We ran r2SCAN meta-GGA on Pt2AuIn (P4/mmm) and found that its permittivity at 633 nm (ε1) is -7.7 and its permittivity at 633 nm (ε2) is 25.